Calculated properties

r2SCAN meta-GGA gives Zn5Ir4 (#139) a states at Fermi level with spin-orbit coupling of 0.55 per eV per atom and a cohesive energy with spin-orbit coupling of 3.81 eV/atom.